{"compound": "MgAlBO4", "space_group": "Pnma", "method": "r2SCAN+rVV10", "unit cell volume (28 atoms) [Å³]": 240.5}
{"compound": "CrAs2", "space_group": "P-6m2", "method": "PET-OMat-S+D3(BJ) (machine-learned potential)", "volume of the unit cell [Å³]": 49.90, "number of atoms in the cell": 3}
{"compound": "Na2NiGeO4", "space_group": "Pc", "method": "PBE+U", "volume of the conventional unit cell (Z = 2) [Å³]": 221.3}
{"compound": "Sb2AsS2", "space_group": "C2/m, #12", "method": "r2SCAN+D3(BJ)", "volume of the unit cell [Å³]": 488.8, "number of atoms in the cell": 20, "volume per atom [Å³]": 24.44}
{"compound": "Sc2AgRh", "space_group": "P4/mmm, #123", "method": "DFT-PBEsol", "conventional cell volume [Å³]": 70.63, "number of atoms in the cell": 4}
{"compound": "Mg2CuZn3", "space_group": "P4332, #212", "method": "DFT (r2SCAN)", "conventional cell volume [Å³]": 368.9, "number of atoms in the cell": 24}
{"compound": "Sr2CoPtO6", "space_group": "I4/m, #87", "method": "DFT-PBEsol", "unit cell volume [Å³]": 233.9, "number of formula units Z": 2, "volume per atom [Å³]": 11.69}
{"compound": "NiAu", "space_group": "P4/nmm, #129", "method": "DFT (r2SCAN)", "volume of the conventional unit cell (4 atoms) [Å³]": 56.40, "volume per atom [Å³]": 14.10}